When Cd3Mg3S5Se (P3m1) is calculated with DFT-PBEsol, the unit cell volume (12 atoms) is 290.7 Å³.
We ran DFT-r2SCAN on Ag(BF4)F (C2/c) and found that its unit cell volume (Z = 4) is 404.6 Å³.
When VMo2 (I4/mmm) is calculated with DFT (LDA), the unit cell volume is 84.79 Å³, the number of formula units Z is 2 and the volume per atom is 14.13 Å³.
When N2TeS3 (Pnma) is calculated with r2SCAN+D4, the unit cell volume is 548.6 Å³ and the number of atoms in the cell is 24.
We ran DFT-PBE on Mg2ZnAs2P4 (P-42m) and found that its unit cell volume is 200.0 Å³ and its number of formula units Z is 1.
We ran DFT-PBEsol on Na4Cl3F (Pm-3m) and found that its unit cell volume is 160.9 Å³ and its number of formula units Z is 1.
We ran DFT-PBEsol on silver aluminum telluride (P3m1) and found that its unit cell volume (Z = 1) is 104.6 Å³ and its volume per atom is 26.14 Å³.
When CeAs5 (P21/m) is calculated with DFT-PBEsol, the unit cell volume (12 atoms) is 258.6 Å³.